## Nb2VAu2 (I4/mmm, #139)
DFT-PBEsol results
volume of the conventional unit cell (Z = 2): 163.9 Å³

## ZrTiS4Br4 (C2, #5)
HSE06+D3(BJ) results
unit cell volume (20 atoms): 479.6 Å³
volume per atom: 23.98 Å³

## TiNbRu2 (P4/mmm, #123)
DFT-PBE results
volume of the conventional unit cell (4 atoms): 60.93 Å³

## OsNi12Ga3 (P4/mmm, #123)
MACE-MPA-0 (machine-learned potential) results
volume of the conventional unit cell: 184.7 Å³
number of formula units Z: 1